Formula & Space group & Method & Net moment [μB/atom] \\
\hline
Li$_{4}$TcO$_{5}$ & I4/m, tetragonal & hybrid DFT (HSE06) & 0.02 \\
ThMnCo$_{4}$ & Cmmm, orthorhombic & DFT (r2SCAN) & 1.53 \\
Na$_{3}$Mg$_{4}$Zn$_{6}$ & P6/mmm, hexagonal & DFT (r2SCAN) & 0.00 \\
Cu$_{2}$Al$_{3}$Si$_{3}$P$_{8}$ & P-4, tetragonal & DFT (r2SCAN) & 0.00 \\
ThSi4O10 & P4/ncc & DFT (r2SCAN) & 0.00 \\
KCaP & P4/nmm, tetragonal & DFT-PBE & 0.00 \\
SrPdSb & Pnma, orthorhombic & DFT (r2SCAN) & 0.00 \\
NaRhPbH$_{6}$ & F-43m, cubic & DFT (r2SCAN) & 0.00 \\
SnGeO$_{3}$ & R-3, rhombohedral & DFT (r2SCAN) & 0.00 \\
Na$_{2}$LiYF$_{6}$ & P2$_{1}$/c, monoclinic & DFT (r2SCAN) & 0.00 \\
Hg3Ta2(SO4)F10 & Fdd2 & r²SCAN+rVV10 & 0.00 \\
BaPtGe & P2$_{1}$3, cubic & DFT (r2SCAN) & 0.00 \\
RbFeBr3 & I4/mmm & DFT (r2SCAN) & 0.00 \\
Zr$_{6}$AuPb & Pm-3, cubic & DFT (r2SCAN) & 0.00 \\
Li$_{2}$S$_{2}$ (dilithium disulfide) & P4$_{2}$/mnm, tetragonal & DFT (r2SCAN) & 0.00 \\
CsMnO$_{2}$ & I-42d, tetragonal & DFT (r2SCAN) & 1.00 \\
Li$_{2}$(NO$_{2}$)(NO$_{3}$) & C2, monoclinic & r²SCAN+D4 & 0.00 \\
gallium(III) antimonide-I & - & hybrid DFT (HSE06) & 0.00 \\
CsK$_{2}$BP$_{2}$ & I4/mmm, tetragonal & r²SCAN+rVV10 & 0.00 \\
RbNaSn$_{2}$F$_{6}$ & R-3, rhombohedral & r²SCAN+rVV10 & 0.00 \\
NaCu2F6 & P41 & DFT (r2SCAN) & 0.00 \\
Y8Pt7As5 & P4/mmm & DFT (r2SCAN) & 0.00 \\
SnSO$_{4}$ (tin(II) sulfate) & Pnma, orthorhombic & hybrid DFT (HSE06) & 0.00 \\
half-Heusler MgAuSn & - & DFT (r2SCAN) & 0.00 \\